compound & space group & case & method & remark & result \\
\hline
RbSnAs & R3m & on the lattice of KSnAs & HSE06 & - & theoretical smallest direct gap 0.956 eV \\
Cu2SiS2Se & Imm2 & - & rev-vdW-DF2 & doubtful: it includes the strain energy of another functional's geometry & enthalpy of formation -0.46 eV/atom \\